Computed values

1. C2H10N12O [P-1]: r2SCAN+rVV10 shifted to the HSE06 gap n(0) 1.76, high-frequency dielectric constant ε∞ 3.09, refractive index n (λ = 589 nm) 1.79, Δn (long-wavelength limit) 0.335, Δn(589 nm) 0.369, Abbe's number 31
2. LaCuO3 [Ama2]: r2SCAN shifted to the HSE06 gap n(0) 2.33, high-frequency dielectric constant ε∞ 5.41, refractive index n (λ = 589 nm) 2.56, Δn (long-wavelength limit) 0.426, Δn(589 nm) 0.617, direct absorption onset at α = 1 μm⁻¹ 2.67 eV
3. PtSO4 [C2/c]: r2SCAN shifted to the HSE06 gap n(0) 1.86, high-frequency dielectric constant ε∞ 3.44, refractive index n (λ = 589 nm) 1.90, Δn (long-wavelength limit) 0.102, Δn(589 nm) 0.117, Abbe's number 26
4. PdRb2Br2Cl2 [Pmm2]: r2SCAN+rVV10 shifted to the HSE06 gap n(0) 1.75, high-frequency dielectric constant ε∞ 3.07, refractive index n (λ = 589 nm) 1.80, Δn (long-wavelength limit) 0.215, Δn(589 nm) 0.259, Abbe's number 20
5. NaGaThCl6 [P42nm]: r2SCAN+rVV10 shifted to the HSE06 gap n(0) 1.78, high-frequency dielectric constant ε∞ 3.17, refractive index n (λ = 589 nm) 1.82, Δn (long-wavelength limit) 0.027, Δn(589 nm) 0.028, Abbe's number 27
6. Ni2Mn3Sb(PO4)6 [P1]: r2SCAN+U shifted to the HSE06 gap n(0) 1.77, high-frequency dielectric constant ε∞ 3.13, refractive index n (λ = 589 nm) 1.82, Δn (long-wavelength limit) 0.058, Δn(589 nm) 0.066, direct absorption onset at α = 1 μm⁻¹ 2.84 eV
7. KGaC2O6 [R-3]: r2SCAN shifted to the HSE06 gap n(0) 1.62, high-frequency dielectric constant ε∞ 2.63, refractive index n (λ = 589 nm) 1.64, Δn (long-wavelength limit) 0.170, Δn(589 nm) 0.179, Abbe's number 61
8. MgAgK2Br5 [Cmc2_1]: r2SCAN+rVV10 shifted to the HSE06 gap n(0) 1.80, high-frequency dielectric constant ε∞ 3.22, refractive index n (λ = 589 nm) 1.83, Δn (long-wavelength limit) 0.016, Δn(589 nm) 0.019, Abbe's number 32
9. TcAgF5 [C2/c]: r2SCAN shifted to the HSE06 gap n(0) 1.69, high-frequency dielectric constant ε∞ 2.86, refractive index n (λ = 589 nm) 1.74, Δn (long-wavelength limit) 0.115, Δn(589 nm) 0.129, Abbe's number 18
10. Fe2VP3O12 [C2/c]: r2SCAN+U shifted to the HSE06 gap n(0) 1.80, high-frequency dielectric constant ε∞ 3.24, refractive index n (λ = 589 nm) 1.84, Δn (long-wavelength limit) 0.046, Δn(589 nm) 0.052, Abbe's number 24
11. LiPdCl4 [P21/c]: r2SCAN+rVV10 shifted to the HSE06 gap n(0) 2.27, high-frequency dielectric constant ε∞ 5.16, refractive index n (λ = 589 nm) 3.35, Δn (long-wavelength limit) 0.220, Δn(589 nm) 2.067, direct absorption onset at α = 1 μm⁻¹ 2.02 eV
12. AlInK2Se4 [I-4]: r2SCAN+rVV10 shifted to the HSE06 gap n(0) 2.20, high-frequency dielectric constant ε∞ 4.84, refractive index n (λ = 589 nm) 2.33, Δn (long-wavelength limit) 0.146, Δn(589 nm) 0.150, Abbe's number 11
13. V2Ag2O7 [C2/c]: r2SCAN shifted to the HSE06 gap n(0) 2.51, high-frequency dielectric constant ε∞ 6.30, refractive index n (λ = 589 nm) 4.33, Δn (long-wavelength limit) 0.941, Δn(589 nm) 3.784, direct absorption onset at α = 1 μm⁻¹ 2.06 eV
14. WCs2I6 [Fm-3m]: r2SCAN+U+rVV10 shifted to the HSE06 gap n(0) 2.24, high-frequency dielectric constant ε∞ 5.00, refractive index n (λ = 589 nm) 2.21, direct absorption onset at α = 1 μm⁻¹ 1.46 eV, calculated absorption onset relative to the band gap 0.47 eV, direct absorption onset at α = 10 μm⁻¹ 1.69 eV
15. C7H5N5 [P2_1/m]: r2SCAN+rVV10 shifted to the HSE06 gap n(0) 1.84, high-frequency dielectric constant ε∞ 3.38, refractive index n (λ = 589 nm) 1.90, Δn (long-wavelength limit) 0.638, Δn(589 nm) 0.725, Abbe's number 18
16. Bi2MgHfO6 [P21/c]: r2SCAN shifted to the HSE06 gap n(0) 2.34, high-frequency dielectric constant ε∞ 5.46, refractive index n (λ = 589 nm) 2.42, Δn (long-wavelength limit) 0.055, Δn(589 nm) 0.060, Abbe's number 21
17. LiCaUN3 [P21/m]: r2SCAN shifted to the HSE06 gap n(0) 2.46, high-frequency dielectric constant ε∞ 6.07, refractive index n (λ = 589 nm) 2.63, Δn (long-wavelength limit) 0.370, Δn(589 nm) 0.470, direct absorption onset at α = 1 μm⁻¹ 2.81 eV
18. cubic BaZrO3 [Pm-3m]: r2SCAN shifted to the HSE06 gap n(0) 2.03, high-frequency dielectric constant ε∞ 4.14, refractive index n (λ = 589 nm) 2.08, Abbe's number 36, direct absorption onset at α = 1 μm⁻¹ 5.00 eV, calculated absorption onset relative to the band gap 0.31 eV [experiment: electronic permittivity 4]
19. turquoise (CuAl6(PO4)4(OH)8·4H2O): r2SCAN shifted to the HSE06 gap n(0) 1.58, high-frequency dielectric constant ε∞ 2.50, refractive index n (λ = 589 nm) 1.59, Δn (long-wavelength limit) 0.041, Δn(589 nm) 0.044, Abbe's number 88 [experiment: refractive index 1.62 (turquoise, at 589 nm), size of the birefringence 0.04 (turquoise, natural gem mineral)]
20. Fr2AuAsCl6 [Fm-3m]: r2SCAN+rVV10 shifted to the HSE06 gap n(0) 2.55, high-frequency dielectric constant ε∞ 6.51, refractive index n (λ = 589 nm) 3.53, direct absorption onset at α = 1 μm⁻¹ 2.24 eV, calculated absorption onset relative to the band gap 1.43 eV, direct absorption onset at α = 10 μm⁻¹ 2.24 eV
21. PbBi6S10 [R-3m]: r2SCAN+rVV10 shifted to the HSE06 gap n(0) 3.55, high-frequency dielectric constant ε∞ 12.6, refractive index n (λ = 589 nm) 4.55, Δn (long-wavelength limit) 0.192, Δn(589 nm) 0.120, direct absorption onset at α = 1 μm⁻¹ 1.83 eV
22. PaCs2SI5 [I4mm]: r2SCAN shifted to the HSE06 gap+SOC n(0) 2.01, high-frequency dielectric constant ε∞ 4.04, refractive index n (λ = 589 nm) 2.12, Δn (long-wavelength limit) 0.030, Δn(589 nm) 0.028, direct absorption onset at α = 1 μm⁻¹ 2.73 eV
23. Ga3Y2La3O12 [Ia-3d]: r2SCAN shifted to the HSE06 gap n(0) 1.91, high-frequency dielectric constant ε∞ 3.64, refractive index n (λ = 589 nm) 1.94, Abbe's number 44, direct absorption onset at α = 1 μm⁻¹ 4.85 eV, calculated absorption onset relative to the band gap 0.05 eV
24. ErTb2Tl3Se6 [C2/m]: r2SCAN+rVV10 shifted to the HSE06 gap n(0) 2.74, high-frequency dielectric constant ε∞ 7.50, refractive index n (λ = 589 nm) 2.99, Δn (long-wavelength limit) 0.094, Δn(589 nm) 0.121, direct absorption onset at α = 1 μm⁻¹ 2.86 eV